{"compound": "ZrO2", "space_group": "Pca2_1", "method": "SevenNet-l3i5 (machine-learned potential)", "cell volume (12 atoms) [Å³]": 141.7}
{"compound": "Rb", "space_group": "Im-3m", "method": "LDA", "cell volume (2 atoms) [Å³]": 155.8}
{"compound": "Pd3Te4", "space_group": "C2/m", "method": "r²SCAN", "cell volume [Å³]": 330.8, "number of atoms in the cell": 14}
{"compound": "WIr3", "space_group": "Pmmn", "method": "PET-OMAD-S (machine-learned potential)", "cell volume [Å³]": 114.7, "number of atoms in the cell": 8}
{"compound": "TiBrCl2", "space_group": "P1", "method": "LDA", "cell volume (8 atoms) [Å³]": 172.3}
{"compound": "L12 Pd3Sn", "method": "MACE-MPA-0 (machine-learned potential)", "cell volume (4 atoms) [Å³]": 66.80, "volume per atom [Å³]": 16.70}
{"compound": "wurtzite InN", "space_group": "P63mc", "method": "PBEsol+D3(BJ)", "cell volume [Å³]": 60.49, "number of atoms in the cell": 4, "volume per atom [Å³]": 15.12}
{"compound": "SrYbSn", "space_group": "Pnma", "method": "GGA-PBE", "cell volume [Å³]": 417.7, "number of formula units Z": 4}
{"compound": "Sm3WO6Cl3", "space_group": "P63/m", "method": "r²SCAN+rVV10", "cell volume (Z = 2) [Å³]": 383.2}
{"compound": "MoO3", "space_group": "I4/m", "method": "r²SCAN+U", "cell volume [Å³]": 423.0, "number of formula units Z": 8, "volume per atom [Å³]": 13.22}
{"compound": "Sc2ZrS", "space_group": "C2/m", "method": "LDA", "cell volume (8 atoms) [Å³]": 159.1, "volume per atom [Å³]": 19.88}
{"compound": "MoO2", "space_group": "C2/m", "method": "GGA-PBEsol", "cell volume (Z = 6) [Å³]": 216.0}